{"compound": "ScZr5N8", "space_group": "C2/m", "method": "r2SCAN meta-GGA", "cell volume (Z = 2) [Å³]": 378.6}
{"compound": "In5AlP6", "space_group": "Pm", "method": "DFT (PBE)", "cell volume [Å³]": 304.9, "number of formula units Z": 1}
{"compound": "cubic AuMoTi2", "space_group": "Fm-3m", "method": "MACE-MPA-0 (machine-learned potential)", "cell volume (16 atoms) [Å³]": 258.4}
{"compound": "chalcopyrite silver aluminum disulfide", "method": "r²SCAN+rVV10", "cell volume (Z = 4) [Å³]": 335.4, "volume per atom [Å³]": 20.96}
{"compound": "monoclinic SnSi4C5", "space_group": "Cm", "method": "GFN1-xTB (tight binding)", "cell volume [Å³]": 233.0, "number of formula units Z": 2, "volume per atom [Å³]": 11.65}
{"compound": "tetragonal InLuN2", "space_group": "I4_1/amd", "method": "r2SCAN meta-GGA", "cell volume [Å³]": 210.1, "number of atoms in the cell": 16, "volume per atom [Å³]": 13.13}
{"compound": "trigonal Hf3ScN2", "space_group": "P-3m1", "method": "r2SCAN meta-GGA", "cell volume (12 atoms) [Å³]": 187.3, "volume per atom [Å³]": 15.61}
{"compound": "NaSnFBr2", "space_group": "P4/mmm", "method": "DFT (PBEsol)", "cell volume (5 atoms) [Å³]": 152.4}
{"compound": "monoclinic silicon monotelluride (SiTe)", "space_group": "P2_1/c", "method": "r²SCAN+rVV10", "cell volume (Z = 4) [Å³]": 231.6, "volume per atom [Å³]": 28.95}
{"compound": "orthorhombic Ir2RuO7", "space_group": "Immm", "method": "r²SCAN+rVV10", "cell volume [Å³]": 458.0, "number of atoms in the cell": 40, "volume per atom [Å³]": 11.45}
{"compound": "Cs2AgCuBr6", "space_group": "Fm-3m", "method": "r²SCAN+rVV10", "cell volume [Å³]": 1169, "number of formula units Z": 4, "volume per atom [Å³]": 29.23}
{"compound": "tetragonal trisodium vanadate (Na3VO4)", "space_group": "P-42_1c", "method": "r2SCAN meta-GGA", "cell volume [Å³]": 205.3, "number of atoms in the cell": 16, "volume per atom [Å³]": 12.83}
{"compound": "tetragonal K2TeCl4I2", "space_group": "I4/mmm", "method": "DFT (PBEsol)", "cell volume [Å³]": 598.4, "number of atoms in the cell": 18}
{"compound": "tetragonal NiZrSiTe", "space_group": "P4/nmm", "method": "r2SCAN meta-GGA", "cell volume (8 atoms) [Å³]": 142.2}
{"compound": "Sc6Mn3Ni6RuGa2", "space_group": "C2/m", "method": "r2SCAN meta-GGA", "cell volume [Å³]": 533.9, "number of atoms in the cell": 36}
{"compound": "trigonal Al4In2Sb3As3", "space_group": "P3m1", "method": "DFT (PBEsol)", "cell volume (Z = 1) [Å³]": 330.9}
{"compound": "monoclinic CdMnSr2O2Se2", "space_group": "Cm", "method": "PET-OMat-S (machine-learned potential)", "cell volume (16 atoms) [Å³]": 371.0, "volume per atom [Å³]": 23.19}
{"compound": "GaSbCl6", "space_group": "Cc", "method": "r²SCAN+rVV10", "cell volume (32 atoms) [Å³]": 1059, "volume per atom [Å³]": 33.09}
{"compound": "SnHfS3", "space_group": "Pnma", "method": "DFT (PBEsol)", "cell volume (Z = 4) [Å³]": 457.9, "volume per atom [Å³]": 22.89}
{"compound": "HoMnTeO6", "space_group": "C2/c", "method": "r²SCAN+U", "cell volume [Å³]": 443.5, "number of formula units Z": 4, "volume per atom [Å³]": 12.32}
{"compound": "NiCu", "space_group": "P4/nmm", "method": "r2SCAN meta-GGA", "cell volume [Å³]": 43.84, "number of atoms in the cell": 4}
{"compound": "HZO (HfZrO4)", "space_group": "Pban", "method": "DFT-LDA", "cell volume [Å³]": 128.4, "number of atoms in the cell": 12}
{"compound": "monoclinic HgPbI4", "space_group": "Cm", "method": "r²SCAN+rVV10", "cell volume [Å³]": 498.0, "number of atoms in the cell": 12}
{"compound": "orthorhombic ZnHg4Te5", "space_group": "Imm2", "method": "DFT-LDA", "cell volume [Å³]": 635.2, "number of atoms in the cell": 20, "volume per atom [Å³]": 31.76}
{"compound": "CuCr2O4", "space_group": "Imma", "method": "PET-OMat-S (machine-learned potential)", "remark": "doubtful", "cell volume (28 atoms) [Å³]": 301.9, "volume per atom [Å³]": 10.78}
{"compound": "CaMnCoGe2", "space_group": "P4/mmm", "method": "DFT (PBE)", "cell volume [Å³]": 338.2, "number of atoms in the cell": 20}
{"compound": "monoclinic TiCu2Te3", "space_group": "P2_1/m", "method": "rVV10", "cell volume [Å³]": 298.7, "number of atoms in the cell": 12, "volume per atom [Å³]": 24.89}
{"compound": "orthorhombic CdSnSeTe", "space_group": "Pmn2_1", "method": "rVV10", "cell volume (Z = 2) [Å³]": 230.8}
{"compound": "HfTe2", "space_group": "P-3m1", "method": "DFT-LDA", "cell volume (Z = 1) [Å³]": 82.36}
{"compound": "La2CCl2", "space_group": "P-3m1", "method": "HSE06+D3(BJ)", "cell volume [Å³]": 124.6, "number of atoms in the cell": 5}
{"compound": "rhombohedral Be2Cd3S4Se", "space_group": "R3m", "method": "DFT (PBEsol)", "cell volume (hexagonal axes) [Å³]": 625.1, "number of atoms in the cell": 30}
{"compound": "orthorhombic AgHf2C", "space_group": "Cmcm", "method": "r2SCAN meta-GGA", "cell volume [Å³]": 259.2, "number of formula units Z": 4, "volume per atom [Å³]": 16.20}